Simulation summary

r2SCAN gives IrZn8Ga2 (C2/m) an occupation n_5d per Ir atom of 8.5, a mean energy of the filled iridium 5d states measured from the Fermi level of -3.08 eV, an occupation n_3d per Zn atom of 10, a mean energy of the filled zinc 3d states measured from the Fermi level of -7.77 eV, an occupation n_4s per Ga atom of 1.6 and a mean energy of the filled gallium 4s states measured from the Fermi level of -6.67 eV.
r2SCAN predicts that barium pyroborate (Ba2B2O5) (Immm) has an energy separation ΔE to the next valence band of 0.88 eV.
LDA predicts that PbPdBN (P4/nmm) has a N(E) within ~0.2 eV of EF of 0.157 states/eV per atom.
r²SCAN with HSE06 band edges gives O vacancy in Mg2SiO4 (P-3m1) (site 6i at 0.19 0.81 0.22) (remark: further charges may be stable) a zero-phonon line energy E_ZPL for capture of a hole by the defect with charge 0 of 3.40 eV, a reorganization energy for hole capture by the q = 0 defect of 1.48 eV, an avg. phonon energy (h⁺ capture at q = 0) of 74 meV, a lower limit on the Huang–Rhys factor for hole capture by a center of charge 0 of 20.0, a crossing-point barrier for nonradiative multiphonon hole capture by the center in charge state 0 of 0.62 eV and a PL peak position for radiative hole capture by the 0 charge state of 1.92 eV.
r2SCAN predicts that LiNdGe2 (Pnma) has a wavelength of the dip in reflectivity of 690 nm and a dip reflectivity R_dip of 44 %.
r2SCAN gives Tl4SiGeS10 (P1) a me* of 0.26 m0.
r²SCAN+rVV10 gives LaPt2PO (Cmcm) (no spin) a ΔHf of -1.82 eV per atom.
r²SCAN+U gives Nb3MoO8 (Cm) a density of 5.08 g/cc.